Computed values

Compound	Symmetry	Theory	Remark	Result
orthorhombic Al$_{5}$Ru$_{6}$Mo	Immm, orthorhombic	DFT-PBEsol	-	conventional cell volume (24 atoms) 321.7 Å³
cubic AlSc$_{3}$N$_{4}$	Pm$\bar{3}$m, cubic	DFT-PBEsol	-	unit cell volume 84.87 Å³; number of formula units Z 1
tetragonal Al$_{3}$PtPd$_{2}$	P4/mmm, tetragonal	HSE12s	-	unit cell volume 85.34 Å³; number of formula units Z 1
tetragonal Sc$_{2}$AsPO$_{8}$	I$\bar{4}$m2, tetragonal	DFT (LDA)	-	cell volume V 256.0 Å³; number of formula units Z 2
orthorhombic TiAsTe	Immm, orthorhombic	r2SCAN+rVV10	-	unit cell volume (Z = 4) 240.5 Å³; volume per atom 20.04 Å³
tetragonal SrNbO$_{2}$N (strontium niobium oxynitride)	I4cm, tetragonal	r2SCAN+rVV10	-	cell volume V 265.0 Å³; number of atoms in the cell 20; volume per atom 13.25 Å³
monoclinic AlGa$_{2}$AsSb$_{2}$	Cm, monoclinic	MACE-MPA-0 (machine-learned potential)	-	conventional cell volume (24 atoms) 665.7 Å³
monoclinic Ti$_{8}$Rb$_{3}$N$_{12}$	P2/m, monoclinic	DFT-r2SCAN	-	unit cell volume (23 atoms) 294.4 Å³; volume per atom 12.80 Å³
L12 AuCu3	Pm-3m	DFT-PBEsol	-	unit cell volume 51.02 Å³; number of atoms in the cell 4
PbFCl-type bismuth(III) oxybromide	-	DFT-PBE	it relaxed far from the starting structure	volume of the unit cell 147.4 Å³; number of formula units Z 2
CaSiF6	Fm-3m	DFT (LDA)	-	unit cell volume (32 atoms) 465.6 Å³
tetragonal SnSr$_{2}$BaO	P4/mmm, tetragonal	MS0	-	cell volume V 146.8 Å³; number of formula units Z 1
orthorhombic Pd$_{3}$Pt	Cmmm, orthorhombic	DFT-HSE06	-	volume of the unit cell 119.2 Å³; number of formula units Z 2
trigonal InNbScC	P$\bar{3}$m1, trigonal	MACE-MPA-0 (machine-learned potential)	-	conventional cell volume (Z = 2) 138.8 Å³
cubic BaY$_{2}$O$_{4}$ (barium yttrium oxide)	Fd$\bar{3}$m, cubic	PET-OMAD-S (machine-learned potential)	-	unit cell volume (56 atoms) 967.9 Å³
orthorhombic W$_{2}$VSi$_{6}$	Fmmm, orthorhombic	DFT-PBE	-	cell volume V (36 atoms) 485.2 Å³